First-principles data

L12 ZrIr₃ | PET-OMat-S (machine-learned potential) | polycrystalline longitudinal sound velocity 5.145 km/s | S-wave velocity of the polycrystalline material 2.959 km/s | Debye temperature derived from elastic moduli 390.5 K
CdPb₃F₈ (Pm3̄m) | DFT (PBEsol) | polycrystalline longitudinal sound velocity 3.913 km/s | S-wave velocity of the polycrystalline material 1.808 km/s | Debye temperature derived from elastic moduli 240.9 K
rock salt zinc selenide | DFT (PBEsol) | polycrystalline longitudinal sound velocity 4.532 km/s | S-wave velocity of the polycrystalline material 2.414 km/s | Debye temperature derived from elastic moduli 305.0 K; vs measured: ZnSe (F-43m): longitudinal speed of sound = 4.27 km/s (298 K), transverse speed of sound = 2.46 km/s; ZnSe (zincblende, F-43m): Debye temperature = 271 K (calorimetric, low-temperature limit)